With PBEsol+DMFT, we obtain for Ti6CN2O3 (C2/m, No. 12) a Sommerfeld constant of 15.96 mJ/(mol K²).
With PBEsol+DMFT, we obtain for Nb2W2TiC5 (P3m1) a Sommerfeld constant of 10.82 mJ/(mol K²).
Calculations on a (110) slab of Pt4Ni (I4/m, No. 87) (12.9 Å film) with PBEsol+DMFT yield a Sommerfeld constant of 35.840 mJ/(mol K²).
Calculations on a (110) slab of LiMoOsAl (F-43m, No. 216) (6.4 Å film) with PBEsol+DMFT yield a Sommerfeld constant of 9.328 mJ/(mol K²).
With PBEsol+DMFT, we obtain for Ta2Cr3Fe (R-3m, No. 166) a Sommerfeld constant of 31.212 mJ/(mol K²).
With PBEsol+DMFT, we obtain for NbWAl10 (P312, No. 149) a Sommerfeld constant of 6.04 mJ/(mol K²).
With PBEsol+DMFT, we obtain for ScV2 (P6/mmm, No. 191) (+2% biaxial strain in the (0001) plane) a Sommerfeld constant of 9.303 mJ/(mol K²).
With PBEsol+DMFT, we obtain for a (110) slab of Ir3Ni (P4/mmm, No. 123) (3.8 Å film) a Sommerfeld constant of 19.436 mJ/(mol K²).
Calculations on YCo (Cmcm, No. 63) (-3% uniaxial strain along [100]) with PBEsol+DMFT yield a Sommerfeld constant of 5.500 mJ/(mol K²).
Calculations on IrPtNi2Ge2 (P4mm) with PBEsol+DMFT yield a Sommerfeld constant of 8.040 mJ/(mol K²).
Calculations on PbRu2O6 (P-31m) with PBEsol+DMFT yield a Sommerfeld constant of 16.299 mJ/(mol K²).
Calculations on Ti2W7 (P-3m1, No. 164) (on the lattice of Hf2W7) with PBEsol+DMFT yield a Sommerfeld constant of 19.017 mJ/(mol K²).